We ran PET-MAD-S 1.6 (machine-learned potential) on La3Sc3P2As3Sb [Cm] and found that its VRH shear modulus G is 41.20 GPa, its Hill Young's modulus E_H is 100.6 GPa, its isotropic Poisson ratio (VRH) is 0.221, its longitudinal sound speed in the polycrystalline material is 4.700 km/s, its v_t (polycrystal) is 2.812 km/s and its Debye temperature derived from elastic moduli is 314.7 K.
We ran PET-OMAD-S (machine-learned potential) on Mg2Ge3ZnS6 [P2/m] and found that its VRH shear modulus G is 43.85 GPa, its Hill Young's modulus E_H is 110.4 GPa, its isotropic Poisson ratio (VRH) is 0.259, its longitudinal sound speed in the polycrystalline material is 5.779 km/s, its v_t (polycrystal) is 3.295 km/s and its Debye temperature derived from elastic moduli is 416.3 K.
We ran PET-MAD-S 1.6 (machine-learned potential) on InPtAu₂ [I4/mmm] and found that its VRH shear modulus G is 24.97 GPa, its Hill Young's modulus E_H is 70.33 GPa, its C11 is 158.6 GPa, its C12 is 134.1 GPa, its C13 is 105.2 GPa and its C33 is 151.2 GPa.
When Sc4Zn3Si [R-3m] is calculated with PET-MAD-S 1.6 (machine-learned potential), the VRH shear modulus G is 42.58 GPa, the Hill Young's modulus E_H is 108.3 GPa, the C11 is 149.5 GPa, the C12 is 55.47 GPa, the C13 is 35.41 GPa and the C33 is 159.8 GPa.
When Ti2RuNiBi2 [I-42d] is calculated with SevenNet-0 (machine-learned potential), the VRH shear modulus G is 14.73 GPa, the Hill Young's modulus E_H is 42.18 GPa, the C11 is 138.4 GPa, the C12 is 84.36 GPa, the C13 is 86.06 GPa and the C33 is 138.2 GPa.
When Al₂GaP₂N [Imm2] is calculated with PET-OMAD-S (machine-learned potential), the VRH shear modulus G is 52.46 GPa, the Hill Young's modulus E_H is 134.8 GPa, the isotropic Poisson ratio (VRH) is 0.285, the empirically estimated Vickers hardness is 7.921 GPa, the longitudinal sound speed in the polycrystalline material is 7.266 km/s and the v_t (polycrystal) is 3.983 km/s.
When WAs [P4/nmm] is calculated with PBEsol (remark: doubtful: differences from other cells or methods may come from unequal k-meshes, smearings or other settings), the VRH shear modulus G is 107.0 GPa, the Hill Young's modulus E_H is 273.2 GPa, the C11 is 381.2 GPa, the C12 is 165.7 GPa, the C13 is 125.4 GPa and the C33 is 274.9 GPa.
We ran SevenNet-0 (machine-learned potential) on Be₃Cd₃S₂Se₄ [P3m1] and found that its VRH shear modulus G is 19.46 GPa, its Hill Young's modulus E_H is 52.71 GPa, its C11 is 80.89 GPa, its C12 is 44.86 GPa, its C13 is 45.08 GPa and its C33 is 118.1 GPa.
When ordered Hg₀.₄Zn₀.₆S₀.₄Te₀.₆ [R3m] is calculated with PBEsol, the VRH shear modulus G is 19.17 GPa, the Hill Young's modulus E_H is 51.26 GPa, the C11 is 79.22 GPa, the C12 is 37.73 GPa, the C13 is 35.21 GPa and the C33 is 97.95 GPa.
We ran MACE-MPA-0 (machine-learned potential) on Al₂CuAgO₄ [P-6m2] and found that its VRH shear modulus G is 72.21 GPa, its Hill Young's modulus E_H is 188.9 GPa, its C11 is 279.0 GPa, its C12 is 88.00 GPa, its C13 is 77.48 GPa and its C33 is 463.5 GPa.
When ordered Cd₀.₂₅Hg₀.₂₅Zn₀.₅Te [Amm2] is calculated with Stillinger-Weber (force field), the VRH shear modulus G is 18.25 GPa, the Hill Young's modulus E_H is 48.53 GPa, the isotropic Poisson ratio (VRH) is 0.329, the longitudinal sound speed in the polycrystalline material is 3.349 km/s, the v_t (polycrystal) is 1.690 km/s and the Debye temperature derived from elastic moduli is 179.6 K.
We ran PET-OMat-S (machine-learned potential) on Rh₂MnSc [P4/mmm] and found that its VRH shear modulus G is 62.53 GPa, its Hill Young's modulus E_H is 163.7 GPa, its C11 is 224.2 GPa, its C12 is 90.20 GPa, its C13 is 112.3 GPa and its C33 is 205.4 GPa.
When Li₂CsAs [Pmmn] is calculated with PBEsol, the VRH shear modulus G is 11.85 GPa, the Hill Young's modulus E_H is 29.63 GPa, the isotropic Poisson ratio (VRH) is 0.250, the longitudinal sound speed in the polycrystalline material is 3.174 km/s and the v_t (polycrystal) is 1.832 km/s.
We ran SevenNet-l3i5 (machine-learned potential) on SnInBaH [P3m1] and found that its VRH shear modulus G is 12.93 GPa, its Hill Young's modulus E_H is 34.31 GPa, its C11 is 60.73 GPa, its C12 is 30.19 GPa, its C13 is 22.31 GPa and its C33 is 37.69 GPa.
When Mg₂HgBeTe₄ [R3m] is calculated with MACE-MPA-0 (machine-learned potential), the VRH shear modulus G is 14.51 GPa, the Hill Young's modulus E_H is 38.96 GPa, the C11 is 61.83 GPa, the C12 is 31.40 GPa, the C13 is 26.08 GPa and the C33 is 81.54 GPa.
When Li₂SiTeO₆ [R3] is calculated with PET-OMat-S (machine-learned potential), the VRH shear modulus G is 37.58 GPa, the Hill Young's modulus E_H is 98.37 GPa, the C11 is 288.8 GPa, the C12 is 102.5 GPa, the C13 is 7.46 GPa and the C33 is 101.3 GPa.